Calculated properties

NbThGe in P4/nmm, #129
functional: DFT (r2SCAN)
heat of formation: -0.60 eV atom⁻¹

caesium lithium sulphate (CsLiSO₄) in F4̄3m, #216
functional: DFT-PBEsol
heat of formation: -1.98 eV atom⁻¹

InSr₃N in Pm3̄m, #221
functional: DFT (LDA)
heat of formation: -0.62 eV atom⁻¹

Tl₂KF₃ in I4/mmm, #139
functional: r2SCAN+rVV10
heat of formation: -2.21 eV atom⁻¹